First-principles data

[HISS] Ga2Ag2S3Se in C2: cell volume (16 atoms) = 355.6 Å³
[r2SCAN meta-GGA] Al2HgC2 in P-3m1: cell volume = 65.95 Å³, number of formula units Z = 1
[r2SCAN meta-GGA] Zn2Ag9Sc3 in Immm: cell volume = 516.9 Å³, number of formula units Z = 2
[r²SCAN+rVV10] Ag8SF6 in R-3: cell volume (hexagonal axes) = 701.0 Å³, number of atoms in the cell = 45
[DFT (PBEsol)] Cd3Mg3S5Se in P3m1: cell volume = 290.2 Å³, number of formula units Z = 1, volume per atom = 24.19 Å³
[DFT (PBEsol)] Ru2SrO6 in P-31m: cell volume (Z = 1) = 121.2 Å³
[DFT (PBEsol)] Ga2InP3 in I-4m2: cell volume (Z = 2) = 261.1 Å³, volume per atom = 21.75 Å³
[AM05] Al2W2SO7 in Imm2: cell volume (24 atoms) = 266.4 Å³
[r²SCAN+rVV10] MgLi4Si2 in R-3m: cell volume (hexagonal axes) = 306.4 Å³, number of formula units Z = 3
[r2SCAN meta-GGA] Ir3Mn in Pm-3m: cell volume (Z = 1) = 55.68 Å³
[DFT (PBEsol)] NbTaLu2O8 in C2: cell volume = 281.7 Å³, number of atoms in the cell = 24
[r²SCAN+D3(BJ)] C8H6Se2 in P21/c: cell volume = 385.1 Å³, number of atoms in the cell = 32
[DFT (PBE)] NbTi2ZrB8 in Cmmm: cell volume = 220.7 Å³, number of atoms in the cell = 24, volume per atom = 9.194 Å³
[r2SCAN meta-GGA] Zn10MgY in Pmmm: cell volume (Z = 1) = 194.9 Å³
[r2SCAN meta-GGA] matlockite-type SrClF in P4/nmm: cell volume (Z = 2) = 118.7 Å³, volume per atom = 19.78 Å³
[r2SCAN meta-GGA] Al8Nb3Ti in Cm: cell volume = 382.9 Å³, number of atoms in the cell = 24